Computed values

| Crystal | System | Theory | Remark | Result |
|---|---|---|---|---|
| Ti2Pd3 in contact with ZnTe(001) | - | r2SCAN with HSE06 band edges | this method failed its lab check | electron barrier 1.13 eV; hole barrier 0.83 eV |
| Ta in contact with Cd2SeTe(110) | - | r2SCAN with HSE06 band edges | this method failed a lab check: a barrier's change between two contacts on one III–V crystal; this method failed a lab check: a barrier's change between two nitrides or other such compounds on Si or Ge | electron barrier -0.36 eV; hole barrier 1.45 eV |
| PdCu3(110)/cubic CdS(110) interface | - | r2SCAN+rVV10 with HSE06 band edges | this method failed a lab check: a barrier's change between two metals on one substrate | electron barrier 0.47 eV; hole barrier 1.64 eV |
| Hf2Ge(101)/CaHCl(001) interface | - | r2SCAN+rVV10 with HSE06 band edges | this method failed a lab check: a barrier's change between two metals on one substrate | electron barrier 0.82 eV; hole barrier 4.11 eV |
| Fm-3m Ag(100) on P63mc InN(10-10), fit 2 | - | r2SCAN+rVV10 with HSE06 band edges | this method failed a lab check: a barrier's change between two metals on one substrate | electron barrier -0.445 eV; hole barrier 1.13 eV |
| Mo3B2(100)/CaSnF6(01-12) interface | - | r2SCAN+rVV10 with HSE06 band edges | this method failed a lab check: a barrier's change between two metals on one substrate | electron barrier 0.42 eV; hole barrier 7.55 eV |
| Ni(111)/B(10-11) interface | - | r2SCAN+rVV10 with HSE06 band edges | this method failed a lab check: a barrier's change between two metals on one substrate | electron barrier 1.69 eV; hole barrier 0.361 eV |
| TaNi2(110)/ScF3(110) interface | - | r2SCAN+rVV10 with HSE06 band edges | this method failed a lab check: a barrier's change between two metals on one substrate | electron barrier 2.58 eV; hole barrier 6.22 eV |
| TaGe2 in contact with CdS(000-1) | - | r2SCAN with HSE06 band edges | this method failed a lab check: a barrier's change between two contacts on one III–V crystal; this method failed a lab check: a barrier's change between two nitrides or other such compounds on Si or Ge | electron barrier 0.12 eV; hole barrier 2.04 eV |
| Zr5Ge3 on Si(001) | - | r2SCAN with HSE06 band edges | - | electron barrier 0.37 eV; hole barrier 0.75 eV |
| Ta2Si on Si(111), with segregated Ga | - | r2SCAN with HSE06 band edges | this method failed its lab check | electron barrier 0.55 eV; hole barrier 0.56 eV |
| Cu(001) on Pb-ended PbTiO3(100) (tetragonal perovskite structure) | - | r2SCAN+rVV10 with HSE06 band edges | - | electron barrier 1.17 eV |
| CuZn(110)/monolayer GeS junction | - | r2SCAN+rVV10 with HSE06 band edges | this method failed a lab check: a barrier's change between two contacts, against spectra | electron barrier 1.05 eV; hole barrier 1.35 eV |
| As substituting for Ge or Si at the NiSi0.5Ge0.5(010)/Si0.5Ge0.5(001) interface | 1.62·10¹⁴ at./cm² | r²SCAN | a nearly equal site gives another shift; an idealized interface; this method failed its lab check | electron barrier 0.40 eV; hole barrier 0.20 eV |
| NbAs(001)/AlAsO4(01-12) interface | - | r2SCAN+rVV10 with HSE06 band edges | this method failed a lab check: a barrier's change between two metals on one substrate | electron barrier 0.76 eV; hole barrier 5.47 eV |
| Sb2Te(0001)/Cs2PbCl6(111) interface | - | r2SCAN+rVV10 with HSE06 band edges | this method failed a lab check: a barrier's change between two metals on one substrate | electron barrier 0.38 eV; hole barrier 2.04 eV |
| Fe(110)/CuGaSe2(110) interface | - | r2SCAN+rVV10 with HSE06 band edges | this method failed a lab check: a barrier's change between two metals on one substrate | electron barrier 0.115 eV; hole barrier 1.25 eV |
| W in contact with CdS(0001) | - | r2SCAN with HSE06 band edges | this method failed a lab check: a barrier's change between two contacts on one III–V crystal; this method failed a lab check: a barrier's change between two nitrides or other such compounds on Si or Ge | electron barrier -0.172 eV; hole barrier 2.34 eV |
| Si0.8Sc0.2O1.9 on top of 4H-SiC | - | r2SCAN with hybrid band edges | a learned potential made the glass; this method failed a lab check: barrier for electrons | electron barrier 2.89 eV |
| Pnnm Pd2B(101) on Cm ScAl3N4(010) [wurtzite (11-20)] | - | r2SCAN+rVV10 with HSE06 band edges | this method failed a lab check: a barrier's change between two metals on one substrate | electron barrier 2.79 eV; hole barrier 2.25 eV |
| Al(111)/BeSiN2(100) interface, coincidence cell 3 | - | r2SCAN+rVV10 with HSE06 band edges | this method failed a lab check: a barrier's change between two metals on one substrate | electron barrier 3.07 eV; hole barrier 3.43 eV |
| CoSi2 in contact with Si(110), with Li segregation | - | r2SCAN with HSE06 band edges | this method failed its lab check | electron barrier 0.43 eV; hole barrier 0.69 eV |
| AlO0.33N0.78 on top of monolayer MoSe2 | - | r2SCAN with hybrid band edges | a learned potential made the glass; this method failed its lab check | electron barrier 1.327 eV; hole barrier 1.237 eV |
| TiGe2(010)/Ge(001) contact with S dopant atoms on interfacial Ge sites | 1.24·10¹⁴ at./cm² | HSE | an idealized interface; the same calculation in r2SCAN failed its lab check | electron barrier 0.60 eV; hole barrier 0.15 eV |
| Pt2B(10-10)/cubic PbTiO3(100) interface | - | r2SCAN+rVV10 with HSE06 band edges | this method failed a lab check: a barrier's change between two metals on one substrate | electron barrier 1.09 eV; hole barrier 1.62 eV |
| ZrTe3(001)/KDyS2(10-14) interface | - | r2SCAN+rVV10 with HSE06 band edges | this method failed a lab check: a barrier's change between two metals on one substrate; 4f levels left out | electron barrier 2.59 eV; hole barrier 0.57 eV |
| Mg(0001)/LaYO3(100) interface | - | r2SCAN+rVV10 with HSE06 band edges | this method failed a lab check: a barrier's change between two metals on one substrate | electron barrier 1.93 eV; hole barrier 4.43 eV |
| Al(111)/BAs(110) interface | - | r2SCAN+rVV10 with HSE06 band edges | - | electron barrier 1.38 eV |
| Ge0.6Mg0.4O1.6 on top of GaN | - | r2SCAN with hybrid band edges | a learned potential made the glass; this method failed a lab check: barrier for electrons | electron barrier 1.127 eV |
| HfRu(110)/MoO3(100) interface | - | r2SCAN+rVV10 with HSE06 band edges | this method failed a lab check: a barrier's change between two metals on one substrate | electron barrier 0.221 eV; hole barrier 2.98 eV |
| Bi in contact with Cd2SeTe(001) | - | r2SCAN with HSE06 band edges | this method failed a lab check: a barrier's change between two contacts on one III–V crystal; this method failed a lab check: a barrier's change between two nitrides or other such compounds on Si or Ge | electron barrier 0.348 eV; hole barrier 0.749 eV |
| HfH2(112)/SiO2(001) [P4_12_12] interface | - | r2SCAN+rVV10 with HSE06 band edges | this method failed a lab check: a barrier's change between two metals on one substrate | electron barrier 2.63 eV; hole barrier 4.93 eV |